Crystal, Symmetry, Functional, Result
AgZr3S6, No. 148, r2SCAN meta-GGA, shear modulus μ 24.1 GPa; elastic modulus 62.0 GPa; lateral contraction ratio ν 0.29; calculated density 4.28 g/cm3; bulk modulus of elasticity 44.1 GPa; universal elastic anisotropy index 3.9
Mg7Ga4, No. 187, r2SCAN meta-GGA, shear modulus μ 32 GPa; elastic modulus 79 GPa
WRh, No. 123, r2SCAN meta-GGA, shear modulus μ 168 GPa; elastic modulus 429 GPa; lateral contraction ratio ν 0.28; calculated density 16.3 g/cm3; bulk modulus of elasticity 318 GPa; universal elastic anisotropy index 1.1
Au3Ga2Bi2, C2/m, r2SCAN meta-GGA, shear modulus μ 13.1 GPa; elastic modulus 36.5 GPa; lateral contraction ratio ν 0.40; calculated density 11.3 g/cm3; bulk modulus of elasticity 54.9 GPa; universal elastic anisotropy index 3.9
SbI3Br2Cl6, No. 2, r2SCAN+rVV10, shear modulus μ 5.8 GPa; elastic modulus 14.9 GPa; lateral contraction ratio ν 0.27; calculated density 3.70 g/cm3; bulk modulus of elasticity 9.5 GPa; universal elastic anisotropy index 2.5
Zr2V3W, No. 166, r2SCAN meta-GGA, shear modulus μ 32.1 GPa; elastic modulus 89.2 GPa; lateral contraction ratio ν 0.39; calculated density 8.40 g/cm3; bulk modulus of elasticity 137 GPa; universal elastic anisotropy index 0.14
Zr3CAs, Cmcm, r2SCAN meta-GGA, shear modulus μ 97.8 GPa; elastic modulus 243 GPa; lateral contraction ratio ν 0.24; calculated density 6.93 g/cm3; bulk modulus of elasticity 156 GPa; universal elastic anisotropy index 0.35
Mn5Fe5Si6, No. 38, r2SCAN meta-GGA, shear modulus μ 81 GPa
Ti2V2Pd, No. 139, r2SCAN meta-GGA, shear modulus μ 57.4 GPa; elastic modulus 155 GPa; lateral contraction ratio ν 0.35; calculated density 6.85 g/cm3; bulk modulus of elasticity 167 GPa; universal elastic anisotropy index 0.05
CaMgAu5, No. 119, r2SCAN meta-GGA, shear modulus μ 24.7 GPa; elastic modulus 68.5 GPa; lateral contraction ratio ν 0.39; calculated density 12.8 g/cm3; bulk modulus of elasticity 102 GPa; universal elastic anisotropy index 0.85
CoNiSi, No. 62, r2SCAN meta-GGA, shear modulus μ 94 GPa; elastic modulus 246 GPa
Ba3Ta2S7, I4/mmm, r2SCAN+rVV10, shear modulus μ 40.5 GPa; elastic modulus 104 GPa; lateral contraction ratio ν 0.28; calculated density 5.66 g/cm3; bulk modulus of elasticity 80.3 GPa; universal elastic anisotropy index 0.55